| formula | symmetry | system | functional | lowest Γ-point phonon frequency excluding acoustic modes (imaginary reported as negative) [1/cm] |
|---|---|---|---|---|
| LaPt3Al2 | P6/mmm, no. 191 | +4.5% shear, axes [0001] and [11-20] | r²SCAN | 11.83 |